Simulation summary

formula & space group & system & functional & result \\
\hline
SrGeO3 & Pm-3m & - & DFT-HSE06 & lattice thermal conductivity along the most conductive direction at 300 K from the Boltzmann transport equation with HSE06 8.69 W/(m K) \\
orthorhombic Mo5TeO16 & - & - & DFT-HSE06 & lattice thermal conductivity along the most conductive direction at 300 K from the Boltzmann transport equation with HSE06 2.10 W/(m K) \\
Sr3Nb3Mo4S14F3 & #174 & temperature: 300 & DFT-HSE06 & lattice thermal conductivity along the most conductive direction at 300 K from the Boltzmann transport equation with HSE06 3.64 W/(m K); HSE06-BTE average κ_lat at 300 K with no isotope scattering 2.63 W/(m K); fraction of the scattering of heat-carrying phonons arising from four-phonon (4ph) processes in an HSE06 Boltzmann transport calculation at 300 K 18.7 %; phonon MFP at 50% of cumulative κL at 300 K from the HSE06 Boltzmann transport equation 10.2 nm; lattice contribution to the a-axis thermal conductivity at 300 K (HSE06 + BTE) 3.64 W/(m K); lattice thermal conductivity along the b axis at 300 K from the Boltzmann transport equation with HSE06 3.64 W/(m K) \\
MgTa2O4 & #58 & temperature: 300, grain: 20 & DFT-HSE06 & lattice thermal conductivity along the most conductive direction at 300 K from the Boltzmann transport equation with HSE06 54.94 W/(m K); HSE06-BTE average κ_lat at 300 K with no isotope scattering 36.43 W/(m K); fraction of the scattering of heat-carrying phonons arising from four-phonon (4ph) processes in an HSE06 Boltzmann transport calculation at 300 K 2.7 %; phonon MFP at 50% of cumulative κL at 300 K from the HSE06 Boltzmann transport equation 69.3 nm; lattice contribution to the a-axis thermal conductivity at 300 K (HSE06 + BTE) 44.07 W/(m K); lattice thermal conductivity along the b axis at 300 K from the Boltzmann transport equation with HSE06 9.47 W/(m K) \\